TlCu2OsCl8 in P-1, 189Os Mössbauer spectrum by r2SCAN+rVV10 -> Os Mössbauer isomer shift with respect to the ¹⁸⁹Ir source 0.91 mm/s